Fe3Al2Si3O12 (Ia-3d): theory against experiment

Poisson's ratio
- calculated, r²SCAN+U: 0.272
- calculated, HSEsol: 0.292
- calculated, B3LYP: 0.274
- calculated, PBEsol: 0.315
- calculated, HSE06: 0.28
- calculated, LDA: 0.307
- calculated, PBE0: 0.281
- measured: 0.27 (almandine)

Bulk modulus
- calculated, PBEsol: 171 GPa
- calculated, LDA: 185 GPa
- calculated, PBEsol, Reuss's bound at 300 K, on the crystal relaxed again in that: 164 GPa
- calculated, r²SCAN+U: 180 GPa
- calculated, PBE0: 176 GPa
- calculated, HSE06: 175 GPa
- calculated, PET-OMat, Reuss's bound at 300 K, on a structure that the potential relaxed and DFT didn't: 149 GPa
- calculated, B3LYP: 165 GPa
- calculated, r²SCAN+U, Reuss's bound at 300 K: 170 GPa
- calculated, HSEsol: 187 GPa
- measured: 168 GPa (almandite, garnet, 298 K, isothermal, pressure derivative fixed at 5.45, X-ray compression)
- measured: 176 GPa (garnet, 298 K, adiabatic)
- measured: 175 GPa (almandine, 298 K, isothermal, Reuss, from equation of state)

Formation energy
- calculated, vdW-DF2: -2.486 eV/atom
- calculated, r²SCAN0: -2.818 eV/atom
- calculated, PBEsol: -2.26 eV/atom
- calculated, PBE+U: -2.682 eV/atom
- calculated, r²SCAN+rVV10: -2.612 eV/atom
- calculated, r²SCANh: -2.668 eV/atom
- calculated, LAK: -2.585 eV/atom
- calculated, r²SCAN+U: -2.712 eV/atom
- calculated, PBE: -2.196 eV/atom
- calculated, HSE06: -2.573 eV/atom
- calculated, PBE0: -2.585 eV/atom
- calculated, BEEF-vdW: -2.265 eV/atom
- calculated, LDA: -2.485 eV/atom
- calculated, r2SCAN: -2.558 eV/atom
- measured: -5249.8 kJ/mol, or -2.7205 eV/atom (formation enthalpy, almandine, 298 K, calorimetry)
- measured: -5267 kJ/mol, or -2.7296 eV/atom (formation enthalpy, almandine, 298 K)
- measured: -5264.7 kJ/mol, or -2.7282 eV/atom (formation enthalpy, almandine, 298 K)
- measured: -5261.3 kJ/mol, or -2.7265 eV/atom (formation enthalpy, almandine, 298 K)